We ran r²SCAN on the (001) intermetallic HgAl₄ surface (P2₁/m) (another termination) and found that its surface energy is 0.33 J/m2.

When diamond (carbon) is calculated with HSE06+BSE, the refractive index at 589 nm with excitons is 2.519. When it is measured, the refractive index is 2.417 (diamond, visible light).

When the rubidium osmium chloride Rb₃OsCl₈ (P6₃mc) is calculated with r²SCAN+rVV10, the magnetisation is 0.10 T.

When NiGeO₂ (P2₁/c) is calculated with r²SCAN+U, the shear modulus is 22 GPa and the Young's modulus is 53 GPa.

When KPt2Se3 (R-3m) (at 300 K) is calculated with r²SCAN+rVV10, the frequency below which heat is carried in 100 nm grains (50%) is 39 cm-1 and the frequency below which heat is carried in 100 nm grains (90%) is 126 cm-1.

We ran r²SCAN on Ag₂Cr₂AsS₆ (C2/m) and found that its field gradient Vzz (As) is -2.87 ×10²¹ V/m², its field gradient's asymmetry (As) is 0.18, its quadrupole coupling size (As) is 21.6 MHz and its highest NQR line (As) is 10.9 MHz.

We ran revTPSS on Pb3S2Se (P-3m1) and found that its energy of formation is -0.55 eV/atom.

When titanium arsenide (P6₃/mmc) is calculated with r²SCAN, the rms displacement at 298 K (Ti, c) is 0.066 Å, the rms displacement at 298 K (Ti, perpendicular to c) is 0.078 Å, the rms displacement at 298 K (As, c) is 0.068 Å and the rms displacement at 298 K (As, perpendicular to c) is 0.066 Å.

When Ho2V2O7 (Fd-3m) is calculated with HSE (remark: 4f levels left out), the computed band gap is 2.04 eV.

We ran r²SCAN shifted to the HSE06 gap on Tm₄O₄(BO₃)Cl (P2₁/c) and found that its refractive index at long wavelengths is 1.86, its electronic permittivity is 3.47, its refractive index at 589 nm is 1.89, its birefringence at long wavelengths is 0.047, its birefringence at 589 nm is 0.050 and its Abbe number is 55.

When CsSr(N₃)₃ (C2/c) is calculated with r²SCAN (remark: without LO-TO splitting), the top optical phonon is 2169 cm-1.

When TmZn5 (P63/mmc) is calculated with r²SCAN, the mean Bader basin volume (Tm) is 16.5 Å³ and the mean Bader basin volume (Zn) is 16.2 Å³.

We ran r²SCAN on intermetallic Y₄PdIn₃ (P4/mmm) and found that its shear modulus is 28.3 GPa, its Young's modulus is 74.6 GPa, its Poisson ratio is 0.32, its density is 6.63 g/cm³, its hydrostatic bulk modulus is 68.1 GPa and its universal anisotropy index is 1.3.

When TaNb3Ga2 (Amm2) is calculated with PBEsol+DMFT, the largest lasting moment of a d shell in the paramagnet is 0.152 μB, the largest instantaneous moment of a d shell is 1.738 μB and the mass enhancement of the quasiparticles is 1.090.

We ran HSE on a Si-on-O antisite in Si₄₀N₄₀O₂₀ glass (arithmetic mean over sites) (remark: this method failed its lab check in oxides; a learned potential made the glass) and found that its effective correlation energy U (charge +1) is 0.00 eV, its effective correlation energy U (charge 0) is 1.63 eV and its effective correlation energy U (charge -1) is 0.13 eV.

We ran r²SCAN on D03 trimanganese silicide (-1.2% [001] uniaxial strain) (remark: doubtful; without LO-TO splitting) and found that its top optical phonon is 383 cm-1.

We ran r²SCAN+rVV10 on the silver bismuth telluride Ag₂BiTe₃ (P2₁/m) and found that its exfoliation energy is 23.1 meV/Å², its exfoliation energy is 106 meV/atom, its layer states at Fermi level is 0.34 per eV per atom, its layer work function is 5.35 eV and its layer thickness between outermost nuclei is 4.23 Å.

When GeSi2C2Sn (P3m1) is calculated with DFT-LDA, the lowest optical phonon at the zone centre (negative if imaginary) is 98.25 cm⁻¹.

When V₅Si₃B (P6₃/mcm) is calculated with r²SCAN, the energy of formation is -0.68 eV/atom.

When a F-for-S substitution in strontium gold sulfide SrAu₂S₂ (I4₁/amd) (under the most favorable growth conditions for the defect) is calculated with r²SCAN+rVV10 with HSE06 band edges, the formation energy with Fermi level at valence band top (charge +1) is 1.61 eV, the formation energy with Fermi level at valence band top (charge 0) is 2.67 eV and the formation energy with Fermi level at valence band top (charge -1) is 3.02 eV.

We ran r²SCAN on BaCuSn2 (Cmcm) and found that its unscreened plasma energy of free electrons is 3.83 eV, its least unscreened plasma energy over polarisations is 1.70 eV, its lowest plasmon is 11.24 eV, its sunlight absorbed by an opaque piece is 48 %, its daylight through a 10 nm film is 21 % and its width of hyperbolic range is 0.26 eV.

We ran r²SCAN on LiAgPdF5 (C2/c) and found that its mean Bader basin volume (Li) is 3.1 Å³, its mean Bader basin volume (Ag) is 21.4 Å³, its mean Bader basin volume (Pd) is 12.1 Å³ and its mean Bader basin volume (F) is 15.2 Å³.

When Si₀.₈₇B₀.₁₃O₀.₆₄₈N₀.₈₅₈ glass is calculated with r²SCAN (remark: a learned potential made the glass), the static dielectric constant is 6.350.

We ran r²SCAN on Ag₂GaBS₄ (I4̄) and found that its elastic constant (C11) is 112 GPa, its elastic constant (C12) is 68.5 GPa, its elastic constant (C13) is 68.7 GPa, its elastic constant (C33) is 93.2 GPa, its elastic constant (C44) is 19.4 GPa and its elastic constant (C66) is 36.2 GPa.